tetragonal PtNi4 [I4/m], uniaxial strain ε = -3% along [110]; r2SCAN; lowest Γ-point phonon frequency excluding acoustic modes (imaginary reported as negative): 156.0 cm⁻¹
tetragonal PdZnIn4 [P4/mmm], (101) facet, 7.4 Å slab; PBEsol; specific surface energy: 0.73 J/m2
HgNpVI6 [P312]; r2SCAN+U+rVV10; formation enthalpy: -0.81 eV/atom
tetragonal V2CrPd [P4/mmm]; r2SCAN; shortest V–Cr bond length: 2.54 Å; shortest V–Pd bond length: 2.69 Å
TiMn4Sn [F-43m]; r2SCAN; absorption cross section per unit volume of a small sphere in water from 400 to 700 nm: 13 μm²/μm³; absorption cross section per unit volume of a small sphere in water from 700 to 1350 nm: 3.3 μm²/μm³
tetragonal BeAl2SiP4 [I-4]; HSE06; calculated smallest direct gap: 1.98 eV
C6H4CaN2O5 [P21/c]; HSE06; calculated band gap: 4.15 eV
LiSbO3 [Pnna], at 300 K; r2SCAN; lattice thermal conductivity κL in the a direction: 5.0 W m⁻¹ K⁻¹; κL,b: 4.3 W m⁻¹ K⁻¹; κL,c: 6.1 W m⁻¹ K⁻¹